Computed values

compound, symmetry, method, result
orthorhombic Si₅Ge₂CSn₂, Imm2, PET-MAD-S 1.6 (machine-learned potential), volume of the unit cell (Z = 2) 418.1 Å³; volume per atom 20.90 Å³
rhombohedral Sb₂Te₃, R3̄m, PBE+D3, volume of the unit cell (hexagonal axes) 492.3 Å³; number of atoms in the cell 15
ZrCuSiP, P4/nmm, r²SCAN, volume of the unit cell 121.8 Å³; number of atoms in the cell 8
SnMoN, P4/nmm, r2SCAN+rVV10, volume of the unit cell 102.4 Å³; number of formula units Z 2
orthorhombic Ba₂OCl₂, Cmmm, MACE-MPA-0+D3(BJ) (machine-learned potential), volume of the unit cell (Z = 2) 284.9 Å³
tetragonal Cu₂CaO₄, I4₁/a, r²SCAN, volume of the unit cell 305.7 Å³; number of formula units Z 4; volume per atom 10.92 Å³
rhombohedral Pt₆Y₂Si, R3̄m, PBEsol, "volume of the unit cell (hexagonal axes, 27 atoms) 466.2 Å³"
tetragonal ZnAuMg₂Ba, I4mm, HSE06, volume of the unit cell (Z = 2) 261.3 Å³
monoclinic Ta₅Zr₂C₇, C2/m, MACE-MPA-0 (machine-learned potential), volume of the unit cell 325.7 Å³; number of atoms in the cell 28; volume per atom 11.63 Å³
tetragonal Pd₄Li₄Ge, I4/mmm, PET-OMat-S (machine-learned potential), volume of the unit cell (18 atoms) 253.9 Å³
monoclinic SiTe₂, C2/c, HSE06+D3, volume of the unit cell 434.3 Å³; number of formula units Z 4; volume per atom 36.19 Å³
trigonal NiRu₂Co, P3m1, PET-OMat-S (machine-learned potential), volume of the unit cell (Z = 1) 50.12 Å³
hexagonal CuPd, P6̄m2, PBEsol, volume of the unit cell 26.29 Å³; number of atoms in the cell 2; volume per atom 13.14 Å³
tetragonal Cu₂AgSe₂, P4̄2₁m, r²SCAN, volume of the unit cell 189.1 Å³; number of formula units Z 2; volume per atom 18.91 Å³
orthorhombic Pd₂LaAs₂, Fmmm, r²SCAN, volume of the unit cell 391.4 Å³; number of formula units Z 4; volume per atom 19.57 Å³
monoclinic Sn₂Au₅Co, Pm, PBEsol, volume of the unit cell 146.9 Å³; number of formula units Z 1